compound, symmetry, system, functional, result
RhTeS2, C2/m, +2.4% equibiaxial strain in (001), r2SCAN, lowest ω_opt(Γ) (< 0 if imaginary) 53.56 cm-1
LiO (lithium peroxide), P4_2/mnm, -3% equibiaxial strain in (001), PBEsol, lowest ω_opt(Γ) (< 0 if imaginary) 85.32 cm-1
Ge3Sn6C, R3m, external pressure of 3 GPa, r2SCAN, lowest ω_opt(Γ) (< 0 if imaginary) 24.12 cm-1
MgB2GeO6, R-3, -, PBEsol, lowest ω_opt(Γ) (< 0 if imaginary) 260.2 cm-1; average high-frequency dielectric constant 3.373; orientation-averaged phonon thermal conductivity at 300 K 16.93 W m⁻¹ K⁻¹; lattice thermal conductivity perpendicular to the c axis at 300 K 19.50 W m⁻¹ K⁻¹; c-axis lattice thermal conductivity at 300 K 11.80 W m⁻¹ K⁻¹; isotropic average of the lattice thermal conductivity tensor at 300 K in the absence of isotopic disorder 17.66 W m⁻¹ K⁻¹